First-principles data

Within DFT-r2SCAN, Sc2Se2S in Immm is found to have a single-axis rms displacement u_rms (Sc, 298 K) of 0.090 Å, a single-axis rms displacement u_rms (Se, 298 K) of 0.086 Å and a single-axis rms displacement u_rms (S, 298 K) of 0.101 Å. Within r²SCAN+rVV10, amorphous Hf89Al11 oxide (remark: a learned potential made the glass; this method failed its lab check; its conductivities tend to be low) is found to have a thermal conductivity at 300 K from Allen-Feldman theory of 0.833 W m⁻¹ K⁻¹ and a thermal diffusivity coefficient at 300 K of 0.329 mm²/s. Pd7Au in Fm-3m was studied in WC, where its near-Fermi-level density of states (DOS, window half-width ≈ 0.2 eV) equals 1.879 states/eV per atom. tetragonal Cd4OF6 in P42/nmc was studied in DFT-r2SCAN, where its average Bader volume of Cd equals 14.5 Å³, its average Bader volume of O equals 15.1 Å³ and its average Bader volume of F equals 13.2 Å³. Within DFT-r2SCAN, orthorhombic Pt4Sr3Ge4 in Immm is found to have an imaginary part of the interband dielectric function at 3 eV of 7.1 and an imaginary part of the interband dielectric function at 5 eV of 5.7. Within rVV10, rhombohedral IrAgCuBr6 in R3 (under biaxial strain of +2.4% in the (0001) plane) is found to have a volume per atom of 26.2 Å³ per atom. orthorhombic AlGaInAs3 in Imm2 was studied in PET-OMAD-S+D3(BJ) (machine-learned potential), where its lowest ω_opt(Γ) (< 0 if imaginary) equals 50.33 1/cm, its lattice thermal conductivity at 300 K, averaged over x, y and z equals 13.89 W m⁻¹ K⁻¹ and its κ_l,avg (300 K, no isotope scattering) equals 13.95 W m⁻¹ K⁻¹. Within DFT-r2SCAN, tetragonal VTi4Ge3 in I4/mcm is found to have a ΔH_f of -0.70 eV per atom. C14H14Mn2N2O16P2 in P-1 was studied in r²SCAN+rVV10, where its volume per atom equals 9.8 Å³ per atom. Within r²SCAN with HSE06 band edges, N substituting for O in cubic Sc2O3 in Ia-3 (remark: further charges may be stable) is found to have a no-phonon line energy for electron trapping by the defect in charge state 0 of 3.54 eV, a Franck–Condon shift for electron capture at charge 0 of 1.13 eV, an average vibrational quantum for electron capture by a centre of charge 0 of 62 meV, a lower bound on the Huang–Rhys factor S for electron capture in charge state 0 of 18.1 and an E_em (radiative e⁻ capture, initial charge 0) of 2.41 eV. Within DD-RSH-CAM, Y substituting for Cd in hexagonal CdTe in P6422 is found to have a trap level E_t − E_v (0/+) of 1.13 eV and a trap depth E_c − E_t (0/+) of 0.00 eV. Within DFT-r2SCAN, tetragonal Mg4LaCa3 in P4/mmm is found to have a wavelength of the reflectance dip of 390 nm and a reflectance at the dip of 54 %. YPdPtZn in R3m was studied in DFT-r2SCAN, where its worst-axis resistivity scaling figure of merit ρ_0 × λ equals 22.6 ×10⁻¹⁶ Ω m². Within PET-OMAD-S (machine-learned potential), Pt3Pd in I4/mmm (-1.5% biaxial strain in the (001) plane) is found to have a lowest ω_opt(Γ) (< 0 if imaginary) of 102.2 1/cm. Holes in rhombohedral MoS2 was studied in r²SCAN + spin-orbit coupling (remark: The undoped crystal's own electrons and holes change the coefficient by 10 μV/K or more up to 10¹⁸ per cm³ at 900 K, and the second set's often at heavier doping and lower temperature too. Those values hang on the gap, and on giving electrons and holes the same relaxation time. r2SCAN usually makes a gap too narrow. HSE06 gives these bands a gap of 1.41 eV), where its maximum PF/τ at 900 K with a Seebeck coefficient of at least 100 μV/K in magnitude equals 19 ×10¹⁰ W/(m K² s). amorphous Al57Ta43 oxide was studied in r²SCAN+rVV10 (remark: a learned potential made the glass), where its mass density equals 5.803 g/cm³, its Young modulus equals 116.296 GPa, its average cation coordination equals 4.980, its mean bond length ⟨d⟩ equals 1.879 Å and its energy of formation equals -3.111 eV per atom. Within DD-RSH-CAM, O vacancy in brannerite-type CdV2O6 in C2/m (site 4i at 0.33 0 0.87) (remark: further charges may be stable) is found to have a trap level E_t − E_v (+/2+) of 1.84 eV and a trap depth E_c − E_t (+/2+) of 2.84 eV. Within DFT-PBEsol, hexagonal AlNaO2 in P63/mmc (at the lattice parameters of AgAlO2) is found to have a conduction-band effective mass of 0.36 m₀. L21 SnZrNi2 was studied in DFT-HSE06, where its ΔH_f equals -0.59 eV per atom. Within r²SCAN+rVV10, amorphous Hf67Si28Al5 oxynitride with 50% N (remark: a learned potential made the glass; this method failed its lab check; its conductivities tend to be low) is found to have a thermal conductivity at 300 K from Allen-Feldman theory of 0.701 W m⁻¹ K⁻¹ and a thermal diffusivity coefficient at 300 K of 0.305 mm²/s. GdO2 in C2/m was studied in DFT-r2SCAN, where its stiffness coefficient c11 equals 198 GPa, its stiffness coefficient c12 equals 141 GPa, its stiffness coefficient c13 equals 105 GPa, its stiffness coefficient c22 equals 233 GPa, its stiffness coefficient c23 equals 113 GPa and its stiffness coefficient c33 equals 211 GPa. Within DFT-r2SCAN, hexagonal YCaNaH6 in P-6 is found to have a conduction-band effective mass of 1.00 m₀. trigonal Ba3O2Te in P-3m1 was studied in MACE-MPA-0 (machine-learned potential), where its lowest ω_opt(Γ) (< 0 if imaginary) equals 22.07 1/cm. Within DFT-r2SCAN, monoclinic AuLiF4 in C2/c is found to have a formation energy relative to the convex hull of 0.0 meV/atom, a cohesive energy of 3.34 eV per atom, a ρ of 6.04 g/cm³ and an energy of formation including the spin-orbit interaction of -1.937 eV per atom. Mg6NiO8 in Fm-3m was studied in r²SCAN+U, where its a-axis lattice thermal conductivity κ_lat at 300 K (r2SCAN+U, phonon BTE) equals 20.51 W m⁻¹ K⁻¹, its lattice thermal conductivity along the b axis at 300 K (BTE, r2SCAN+U) equals 20.51 W m⁻¹ K⁻¹, its κ_L along c at 300 K (r2SCAN+U, phonon BTE) equals 20.51 W m⁻¹ K⁻¹, its phonon thermal conductivity κ_ph in the direction where it is highest, from the Boltzmann equation with r2SCAN+U at 300 K equals 20.51 W m⁻¹ K⁻¹, its mean free path at which the normalized cumulative κ_ph reaches 0.5 at 300 K in r²SCAN+U BTE calculations equals 49.1 nm and its κ_l,avg (300 K, isotopically pure, BTE, r²SCAN+U) equals 21.39 W m⁻¹ K⁻¹. hexagonal Pt3Ti2Zr3 in P63/mcm was studied in DFT-r2SCAN, where its Zr 4d PDOS per atom integrated over occupied states equals 3.0, its mean energy of the filled zirconium 4d states measured from the Fermi level equals -2.21 eV, its Ti 3d PDOS per atom integrated over occupied states equals 2.9, its mean energy of the filled titanium 3d states measured from the Fermi level equals -1.79 eV, its Pt 5d PDOS per atom integrated over occupied states equals 8.8 and its mean energy of the filled platinum 5d states measured from the Fermi level equals -4.21 eV. Within r²SCAN+D4, CsKH2I4 in I422 is found to have a volume per atom of 38.5 Å³ per atom. Within r²SCAN+rVV10, monoclinic YLa2Sr3Te6 in C2/m (remark: metallic, and in good metals electrons carry most of the heat) is found to have a Pugh's ductility index (B/G) of 1.79, a speed of longitudinal sound waves of 3.87 km/s, a transverse speed of sound of 2.19 km/s, a mean sound speed of 2.43 km/s, a Debye temperature θ_D of 223 K and a minimal lattice thermal conductivity (k_min) of 0.44 W m⁻¹ K⁻¹. CaCd2P2 (10-11)/Ca2AsI (0001), fit 2 was studied in r²SCAN+rVV10 with HSE06 band edges, where its valence-band edge of CaCd2P2 above that of Ca2AsI equals 0.905 eV and its conduction-band edge of CaCd2P2 above that of Ca2AsI equals 0.419 eV. FeAlGe in P4/nmm (+6.75% shear strain between [110] and [001]) was studied in DFT (LDA), where its lowest ω_opt(Γ) (< 0 if imaginary) equals 153.5 1/cm. Within PET-OMat-S (machine-learned potential), tetragonal Ni2VSi2 in I4/mmm is found to have a lowest ω_opt(Γ) (< 0 if imaginary) of 160.1 1/cm. Cl substituting for S in orthorhombic Y2SrS4 in Cmcm (4c (0, 0.45, 0.25)) was studied in DFT-HSE06, where its trap level E_t − E_v (0/+) equals 2.22 eV and its trap depth E_c − E_t (0/+) equals 0.02 eV.